Computed values

With PBE0, we obtain for tetragonal RbBrF4 (I4/mcm, no. 140) a unit-cell volume (24 atoms) of 488.9 Å³.